Calculated properties

Formula & Symmetry & Case & Theory & Remark & Result \\
\hline
Ba$_{4}$TiSb$_{4}$ & No. 137 & antimony vacancy defect & r2SCAN+rVV10 with HSE06 band edges & - & number of unpaired electrons in the +2 charge state 1; number of unpaired electrons in the 0 charge state 1 \\
CaMn4Si5O15 & P-1 & (1-11) surface, ending in O over Mn (out of MnSiO2), O (out of MnO), Mn (out of MnO), SiO2 (out of MnSiO2), O and O, from the bulk band edges & r2SCAN+U & - & VBM depth below vacuum 5.5 eV \\
Co$_{5}$Ga & No. 12 & - & r2SCAN meta-GGA & metallic, and in good metals electrons carry most of the heat & electronic thermal conductivity at 300 K from the Wiedemann–Franz law (PBEsol) 110 W m-1 K-1; bulk modulus divided by modulus of rigidity 2.47; compressional wave velocity 5.71 km s⁻¹; transverse sound velocity 2.93 km s⁻¹; Debye sound velocity v$_{D}$ 3.28 km s⁻¹; Debye temperature θ$_{D}$ 435 K; κ$_{min}$ 1.3 W m-1 K-1 \\
Bi$_{3}$SbSe$_{6}$ & No. 166 & - & r2SCAN+rVV10 & - & E$_{f}$ -0.4 eV per atom \\